Formula; Space group; System; Method; Remark; Result
CoPd2PtNi8B4; Cm; -; PBEsol+DMFT; -; γel 43.20 mJ/(mol K²)
Ni3Co; No. 166; -; r2SCAN; -; "ΔE_hull 16 meV atom⁻¹; cohesive energy per atom 4.67 eV/atom; density of states at the Fermi level 1.03 per eV per atom; bare linear specific-heat coefficient γb 9.72 mJ/(mol K²); density ρ 9.25 g/cm³"
Ru3YB2; No. 191; element: Y; a learned potential, harmonic, at constant volume, without any electrons' part, on a structure that the potential relaxed and DFT didn't; -; harmonic phonon heat capacity at 298 K calculated with a machine-learned potential 126.0 J/(mol K)
Eu2FeH6; Fm-3m; -; r2SCAN; -; "isochoric molar heat capacity at 50 K 33.3 J/(mol K); isochoric molar heat capacity at 100 K 57.6 J/(mol K); isochoric molar heat capacity at 200 K 80.1 J/(mol K); isochoric molar heat capacity at 298 K 105.3 J/(mol K); isochoric molar heat capacity at 600 K 163.8 J/(mol K); isochoric molar heat capacity at 1000 K 196.2 J/(mol K)"
Ca6VN5; P63/mcm; -; r2SCAN; -; "50 K vibrational entropy 16 J/(mol K); 100 K vibrational entropy 66 J/(mol K); 200 K vibrational entropy 181 J/(mol K); 298 K vibrational entropy 272 J/(mol K); 600 K vibrational entropy 461 J/(mol K); 1000 K vibrational entropy 608 J/(mol K)"
Ni6Y12P; No. 204; -; r2SCAN; -; "ΔE_hull 82 meV atom⁻¹; cohesive energy per atom 4.61 eV/atom; density of states at the Fermi level 1.00 per eV per atom; bare linear specific-heat coefficient γb 44.8 mJ/(mol K²); density ρ 5.37 g/cm³"
ZrTi7Au2Ag2; I4mm; -; PBEsol+DMFT; -; γel 17.00 mJ/(mol K²)
TaMn2Te6; No. 12; -; r2SCAN+rVV10; -; "ΔE_hull 37 meV atom⁻¹; cohesive energy per atom 3.75 eV/atom; density of states at the Fermi level 0.39 per eV per atom; bare linear specific-heat coefficient γb 8.28 mJ/(mol K²); density ρ 7.16 g/cm³; E_form (SOC) -0.383 eV/atom"
Ir8Fe3; No. 12; [001], [010] shear strain component = +2.25%; PBEsol+DMFT; -; γel 54.92 mJ/(mol K²)
Mo2Ti4C3As3; No. 15; -; r2SCAN; -; "ΔE_hull 0.0 meV atom⁻¹; cohesive energy per atom 5.92 eV/atom; density of states at the Fermi level 0.32 per eV per atom; bare linear specific-heat coefficient γb 9.1 mJ/(mol K²); density ρ 6.75 g/cm³"
Al5NiRu5Nb; No. 119; -; PBEsol+DMFT; -; γel 12.13 mJ/(mol K²)
amorphous Ba0.4Al0.35Hf0.25O1.43; -; -; r2SCAN+rVV10; a learned potential made the glass; "phonon entropy at 300 K 2.75 k_B per atom; zero-point energy 66.1 meV atom⁻¹"
FeSbS; P21/c; -; r2SCAN; -; "50 K vibrational entropy 3.6 J/(mol K); 100 K vibrational entropy 17.4 J/(mol K); 200 K vibrational entropy 48.6 J/(mol K); 298 K vibrational entropy 73.2 J/(mol K); 600 K vibrational entropy 121.8 J/(mol K); 1000 K vibrational entropy 159.3 J/(mol K)"
Al3PdCo2; No. 123; -; PBEsol+DMFT; -; γel 5.412 mJ/(mol K²)
RuCaBa2Se6; No. 12; -; PBEsol+DMFT; -; γel 2.77 mJ/(mol K²)
Li2SiS3; No. 36; -; r2SCAN, harmonic; -; "ratio of upper to lower edge energy of the lowest-energy phonon gap with the r2SCAN meta-GGA (taken as 1 if gapless) 1.11; zero-point energy (ZPE) calculated with r2SCAN 54.1 meV atom⁻¹; vib. entropy (298 K, r2SCAN) 138.6 J/(mol K)"
Zn3NiBa; No. 63; -; r2SCAN; -; "ΔE_hull 70 meV atom⁻¹; cohesive energy per atom 2.39 eV/atom; density of states at the Fermi level 0.39 per eV per atom; bare linear specific-heat coefficient γb 4.60 mJ/(mol K²); density ρ 6.66 g/cm³"
Ti4CAs2; No. 55; -; r2SCAN; -; "ΔE_hull 52 meV atom⁻¹; cohesive energy per atom 5.57 eV/atom; density of states at the Fermi level 0.60 per eV per atom; bare linear specific-heat coefficient γb 9.87 mJ/(mol K²); density ρ 5.48 g/cm³"
Cu2NaK2Br6; No. 12; -; r2SCAN+U+rVV10; -; "ΔE_hull 75 meV atom⁻¹; density of states at the Fermi level 0.26 per eV per atom; bare linear specific-heat coefficient γb 6.7 mJ/(mol K²); density ρ 3.55 g/cm³"
AlZnLa4; No. 12; -; r2SCAN; -; "ΔE_hull 32 meV atom⁻¹; cohesive energy per atom 3.72 eV/atom; density of states at the Fermi level 0.75 per eV per atom; bare linear specific-heat coefficient γb 10.62 mJ/(mol K²); density ρ 5.82 g/cm³"
PtNiSi; No. 129; -; PBEsol+DMFT; -; γel 0.777 mJ/(mol K²)
Sc3Pd2Zn; P4/mmm; -; r2SCAN; -; "ΔE_hull 0.0 meV atom⁻¹; cohesive energy per atom 4.37 eV/atom; density of states at the Fermi level 0.58 per eV per atom; bare linear specific-heat coefficient γb 8.16 mJ/(mol K²); density ρ 6.34 g/cm³"
Bi2AuPdBa2; No. 187; -; r2SCAN+rVV10; -; "ΔE_hull 0.0 meV atom⁻¹; cohesive energy per atom 3.85 eV/atom; density of states at the Fermi level 0.25 per eV per atom; bare linear specific-heat coefficient γb 3.60 mJ/(mol K²); density ρ 8.64 g/cm³; E_form (SOC) -0.865 eV/atom"
RuIrCu; P4/nmm; -; PBEsol+DMFT; -; γel 6.345 mJ/(mol K²)